Computed values

| crystal | symmetry | system | functional | base-10 logarithm of the fluorine tracer diffusion coefficient (or its upper limit) in the pristine crystal at 800 K from molecular dynamics using a DFT-corrected interatomic potential [cm²/s] | log₁₀ of the 800 K F ionic conductivity σ (defect-free lattice, may be an upper limit) [log₁₀ of S/cm] | activation energy for F diffusion in the perfect crystal from MD with a DFT-corrected potential [eV] |
|---|---|---|---|---|---|---|
| Pb2BiF7 | Cm | element: F, temperature: 800, vacancies: 0 | PET-MAD corrected by r2SCAN, by classical dynamics | -4.88 | 0.43 | 0.27 |